DFT results

MS2 run on Bi4GeTe7 [No. 164] finished: unit-cell volume = 390.5 Å³, number of atoms in the cell = 12
GGA-PBEsol run on cesium thallium trichloride [No. 225] finished: unit-cell volume = 1335 Å³, number of atoms in the cell = 40